| formula | space group | theory | result |
|---|---|---|---|
| SnY₄AsSe₂ | P2/m | r²SCAN+rVV10 | unscreened free-carrier plasma energy ħω_p 3.65 eV; lowest bulk plasmon energy 15.74 eV; solar absorptance at zero transmittance 63 %; light transmittance τv of a 10 nm layer 46 %; hyperbolic window width 0.00 eV; average interband contribution to Im(ε) in the 800–2500 nm range 5.6 |
| SnRh₆Ta | P4/mmm | r2SCAN meta-GGA | unscreened free-carrier plasma energy ħω_p 4.64 eV; lowest bare plasma energy over all polarisations 4.03 eV; lowest bulk plasmon energy 23.75 eV; solar absorptance at zero transmittance 36 %; light transmittance τv of a 10 nm layer 11 %; hyperbolic window width 0.00 eV |
| ScNiZn | Pnma | r2SCAN meta-GGA | unscreened free-carrier plasma energy ħω_p 3.97 eV; lowest bare plasma energy over all polarisations 2.75 eV; lowest bulk plasmon energy 13.18 eV; −ε1/ε2 at 633 nm 0.17; solar absorptance at zero transmittance 36 %; light transmittance τv of a 10 nm layer 21 % |
| La9Sb5O5 | P4/n | r²SCAN+rVV10 | unscreened free-carrier plasma energy ħω_p 2.06 eV; lowest bare plasma energy over all polarisations 1.22 eV; lowest bulk plasmon energy 0.91 eV; transparency bandwidth above the plasmon resonance 0.00 eV; solar absorptance at zero transmittance 69 %; light transmittance τv of a 10 nm layer 45 % |
| Au₃Y₂Si₂ | C2/m | r2SCAN meta-GGA | unscreened free-carrier plasma energy ħω_p 3.43 eV; lowest bare plasma energy over all polarisations 2.32 eV; lowest bulk plasmon energy 14.74 eV; solar absorptance at zero transmittance 47 %; light transmittance τv of a 10 nm layer 21 %; hyperbolic window width 0.00 eV |
| Co₂TiMg | Fm-3m | r2SCAN meta-GGA | unscreened free-carrier plasma energy ħω_p 3.19 eV; lowest bulk plasmon energy 15.20 eV; solar absorptance at zero transmittance 44 %; light transmittance τv of a 10 nm layer 19 %; average interband contribution to Im(ε) in the 800–2500 nm range 33 |
| Bi₄Ag₃MgBa₂ | P-4m2 | r²SCAN+rVV10 | unscreened free-carrier plasma energy ħω_p 3.85 eV; lowest bare plasma energy over all polarisations 0.46 eV; lowest bulk plasmon energy 10.84 eV; solar absorptance at zero transmittance 52 %; light transmittance τv of a 10 nm layer 26 %; hyperbolic window width 0.75 eV |
| niobium dioxide (NbO₂) | P2/c | r2SCAN meta-GGA | unscreened free-carrier plasma energy ħω_p 1.55 eV; lowest bare plasma energy over all polarisations 1.28 eV; lowest bulk plasmon energy 3.40 eV; transparency bandwidth above the plasmon resonance 0.00 eV; −ε1/ε2 at 633 nm 0.20; solar absorptance at zero transmittance 60 % |
| AuCuSb₄ | P2₁/c | r2SCAN meta-GGA | unscreened free-carrier plasma energy ħω_p 4.74 eV; lowest bare plasma energy over all polarisations 4.65 eV; lowest bulk plasmon energy 15.56 eV; −ε1/ε2 at 633 nm 0.33; solar absorptance at zero transmittance 32 %; light transmittance τv of a 10 nm layer 13 % |
| La₆GeAs₂Se₃ | C2/m | r²SCAN+rVV10 | unscreened free-carrier plasma energy ħω_p 3.59 eV; lowest bare plasma energy over all polarisations 3.53 eV; lowest bulk plasmon energy 1.07 eV; transparency bandwidth above the plasmon resonance 0.00 eV; solar absorptance at zero transmittance 67 %; light transmittance τv of a 10 nm layer 58 % |
| La2MgNi4Ga3 | P-4m2 | r2SCAN meta-GGA | unscreened free-carrier plasma energy ħω_p 4.08 eV; lowest bare plasma energy over all polarisations 3.18 eV; lowest bulk plasmon energy 13.22 eV; −ε1/ε2 at 633 nm 0.56; solar absorptance at zero transmittance 36 %; light transmittance τv of a 10 nm layer 29 % |
| SnCu₆Ge | Pmm2 | r2SCAN meta-GGA | unscreened free-carrier plasma energy ħω_p 6.90 eV; lowest bare plasma energy over all polarisations 6.48 eV; lowest bulk plasmon energy 15.59 eV; solar absorptance at zero transmittance 31 %; light transmittance τv of a 10 nm layer 22 %; hyperbolic window width 0.00 eV |
| PtCo₂Zr₈ | C2/m | r2SCAN meta-GGA | unscreened free-carrier plasma energy ħω_p 2.25 eV; lowest bare plasma energy over all polarisations 2.07 eV; lowest bulk plasmon energy 15.71 eV; solar absorptance at zero transmittance 41 %; light transmittance τv of a 10 nm layer 20 %; hyperbolic window width 0.00 eV |
| Cu₃Ca₂As₄ | Ibam | r2SCAN meta-GGA | unscreened free-carrier plasma energy ħω_p 3.02 eV; lowest bare plasma energy over all polarisations 2.94 eV; lowest bulk plasmon energy 15.60 eV; solar absorptance at zero transmittance 57 %; light transmittance τv of a 10 nm layer 33 %; hyperbolic window width 0.00 eV |
| Ga₂MnNb | P4/mmm | r2SCAN meta-GGA | unscreened free-carrier plasma energy ħω_p 3.70 eV; lowest bare plasma energy over all polarisations 3.44 eV; lowest bulk plasmon energy 16.14 eV; −ε1/ε2 at 633 nm 0.06; solar absorptance at zero transmittance 44 %; light transmittance τv of a 10 nm layer 26 % |
| Ta₂Te₃ | P2₁/m | r²SCAN+rVV10 | unscreened free-carrier plasma energy ħω_p 1.80 eV; lowest bare plasma energy over all polarisations 1.24 eV; lowest bulk plasmon energy 18.77 eV; solar absorptance at zero transmittance 60 %; light transmittance τv of a 10 nm layer 42 %; hyperbolic window width 0.00 eV |
| Sn₂Al₂Sr | I4/mmm | r2SCAN meta-GGA | unscreened free-carrier plasma energy ħω_p 3.57 eV; lowest bare plasma energy over all polarisations 3.48 eV; lowest bulk plasmon energy 12.55 eV; solar absorptance at zero transmittance 47 %; light transmittance τv of a 10 nm layer 13 %; hyperbolic window width 0.00 eV |
| LaYCu4Sn4 | P4mm | r2SCAN meta-GGA | unscreened free-carrier plasma energy ħω_p 4.38 eV; lowest bare plasma energy over all polarisations 3.51 eV; lowest bulk plasmon energy 13.22 eV; solar absorptance at zero transmittance 41 %; light transmittance τv of a 10 nm layer 23 %; hyperbolic window width 0.00 eV |
| RhNiNb₂ | I4/mmm | r2SCAN meta-GGA | unscreened free-carrier plasma energy ħω_p 6.41 eV; lowest bare plasma energy over all polarisations 6.32 eV; lowest bulk plasmon energy 13.79 eV; −ε1/ε2 at 633 nm 0.42; solar absorptance at zero transmittance 32 %; light transmittance τv of a 10 nm layer 16 % |
| PdY₄Ge₈ | Pmm2 | r2SCAN meta-GGA | unscreened free-carrier plasma energy ħω_p 4.23 eV; lowest bare plasma energy over all polarisations 1.89 eV; lowest bulk plasmon energy 15.36 eV; −ε1/ε2 at 633 nm 0.02; solar absorptance at zero transmittance 43 %; light transmittance τv of a 10 nm layer 27 % |
| In₃Ag₄ | I4/mmm | r2SCAN meta-GGA | unscreened free-carrier plasma energy ħω_p 7.03 eV; lowest bare plasma energy over all polarisations 6.42 eV; lowest bulk plasmon energy 9.52 eV; −ε1/ε2 at 633 nm 1.0; solar absorptance at zero transmittance 20 %; light transmittance τv of a 10 nm layer 19 % |
| In₂CuBaGe | I4mm | r2SCAN meta-GGA | unscreened free-carrier plasma energy ħω_p 4.23 eV; lowest bare plasma energy over all polarisations 2.50 eV; lowest bulk plasmon energy 11.79 eV; solar absorptance at zero transmittance 43 %; light transmittance τv of a 10 nm layer 18 %; hyperbolic window width 0.10 eV |
| Ru₂MnHf | Fm-3m | r2SCAN meta-GGA | unscreened free-carrier plasma energy ħω_p 3.48 eV; lowest bulk plasmon energy 14.33 eV; solar absorptance at zero transmittance 40 %; light transmittance τv of a 10 nm layer 22 %; average interband contribution to Im(ε) in the 800–2500 nm range 54 |
| PtCa₃Si₃ | C2/m | r2SCAN meta-GGA | unscreened free-carrier plasma energy ħω_p 2.96 eV; lowest bare plasma energy over all polarisations 2.00 eV; lowest bulk plasmon energy 14.21 eV; solar absorptance at zero transmittance 56 %; light transmittance τv of a 10 nm layer 33 %; hyperbolic window width 0.00 eV |
| IrCo | P4/mmm | r2SCAN meta-GGA | unscreened free-carrier plasma energy ħω_p 6.19 eV; lowest bare plasma energy over all polarisations 4.84 eV; −ε1/ε2 at 633 nm 0.66; solar absorptance at zero transmittance 23 %; light transmittance τv of a 10 nm layer 10 %; hyperbolic window width 0.00 eV |
| PtCoLa₄ | C2/c | r2SCAN meta-GGA | unscreened free-carrier plasma energy ħω_p 1.95 eV; lowest bare plasma energy over all polarisations 1.74 eV; lowest bulk plasmon energy 10.88 eV; solar absorptance at zero transmittance 45 %; light transmittance τv of a 10 nm layer 27 %; hyperbolic window width 0.00 eV |
| AgRh₄Mg₅ | P4/mmm | r2SCAN meta-GGA | unscreened free-carrier plasma energy ħω_p 5.60 eV; lowest bare plasma energy over all polarisations 5.16 eV; lowest bulk plasmon energy 14.86 eV; −ε1/ε2 at 633 nm 0.71; solar absorptance at zero transmittance 31 %; light transmittance τv of a 10 nm layer 31 % |
| YMgZn4 | P6/mmm | r2SCAN meta-GGA | unscreened free-carrier plasma energy ħω_p 5.84 eV; lowest bare plasma energy over all polarisations 5.50 eV; lowest bulk plasmon energy 13.03 eV; −ε1/ε2 at 633 nm 0.33; solar absorptance at zero transmittance 33 %; light transmittance τv of a 10 nm layer 31 % |
| Fe₂ZrSiP | I4mm | r2SCAN meta-GGA | unscreened free-carrier plasma energy ħω_p 3.06 eV; lowest bare plasma energy over all polarisations 2.75 eV; lowest bulk plasmon energy 21.12 eV; solar absorptance at zero transmittance 49 %; light transmittance τv of a 10 nm layer 35 %; hyperbolic window width 0.00 eV |
| Nb₅Ge₃ | P6₃/mcm | r2SCAN meta-GGA | unscreened free-carrier plasma energy ħω_p 2.21 eV; lowest bare plasma energy over all polarisations 1.94 eV; lowest bulk plasmon energy 20.19 eV; solar absorptance at zero transmittance 43 %; light transmittance τv of a 10 nm layer 21 %; hyperbolic window width 0.00 eV |
| Ga₂CuRh₄Co | P4/mmm | r2SCAN meta-GGA | unscreened free-carrier plasma energy ħω_p 4.62 eV; lowest bare plasma energy over all polarisations 4.41 eV; lowest bulk plasmon energy 19.49 eV; −ε1/ε2 at 633 nm 0.05; solar absorptance at zero transmittance 41 %; light transmittance τv of a 10 nm layer 19 % |
| Ba3Ge5 | Cmcm | r2SCAN meta-GGA | unscreened free-carrier plasma energy ħω_p 2.18 eV; lowest bare plasma energy over all polarisations 2.10 eV; lowest bulk plasmon energy 11.62 eV; solar absorptance at zero transmittance 59 %; light transmittance τv of a 10 nm layer 34 %; hyperbolic window width 0.00 eV |